Computed values

DFT-r2SCAN gives Ba8AgP5 (space group P2221) a cell volume (Z = 2) of 957.3 Å³. BEEF-vdW predicts that monoclinic Ba1 Ga4 Se7 (space group Pc, monoclinic) has a unit-cell volume (Z = 2) of 681.1 Å³ and a volume per atom of 28.38 Å³. r²SCAN+D3(BJ) predicts that monoclinic As1 Ga3 In3 Sb5 (space group Pm, monoclinic) has a volume of the conventional unit cell (24 atoms) of 766.0 Å³. DFT-r2SCAN gives hexagonal As2 Ge1 Hf3 Ru3 (space group P6̄2m, hexagonal) a volume of the unit cell of 144.9 Å³, a number of formula units Z of 1 and a volume per atom of 16.10 Å³. PET-MAD-S 1.6 (machine-learned potential) predicts that monoclinic B8 Nb5 Ta1 (space group C2, monoclinic) has a unit cell volume of 293.7 Å³ and a number of formula units Z of 2. DFT-PBEsol gives rock-salt ZrN a conventional cell volume (Z = 4) of 94.32 Å³ and a volume per atom of 11.79 Å³. DFT-PBEsol predicts that Cd2Sn2STe3 (space group Pmmm) has a conventional cell volume of 215.3 Å³ and a number of formula units Z of 1. DFT-r2SCAN gives orthorhombic Ga2 La1 Mg1 (space group Pnma, orthorhombic) a unit cell volume (Z = 8) of 749.8 Å³ and a volume per atom of 23.43 Å³. r²SCAN+rVV10 predicts that Ra2PbSe3 (space group Immm) has a unit-cell volume of 429.8 Å³, a number of atoms in the cell of 12 and a volume per atom of 35.82 Å³. PET-OMAD-S (machine-learned potential) predicts that cubic Ca3 Sr1 Te4 (space group Pm3̄m, cubic) has a unit cell volume (8 atoms) of 259.5 Å³. WC predicts that orthorhombic Ag7 Cu1 (space group Fmmm, orthorhombic) has a cell volume of 522.6 Å³, a number of atoms in the cell of 32 and a volume per atom of 16.33 Å³. PBE+D3(BJ) gives monoclinic Hf1 Se6 Zr2 (space group C2/m, monoclinic) a unit cell volume of 437.7 Å³ and a number of atoms in the cell of 18.